{"formula": "RaRh2Ge2", "sg": "I4/mmm", "xc": "r²SCAN", "magnetization M [μB per atom]": 0.00}